DFT results

monoclinic GeTeSe (P21/m); r2SCAN+rVV10; monolayer thickness between outermost atomic centers 3.01 Å; centre-to-centre layer separation in the crystal 5.13 Å; shortest interlayer contact 3.38 Å
Ru2Te3Se (Pm); r2SCAN+rVV10; monolayer thickness between outermost atomic centers 3.45 Å; centre-to-centre layer separation in the crystal 5.98 Å; shortest interlayer contact 3.39 Å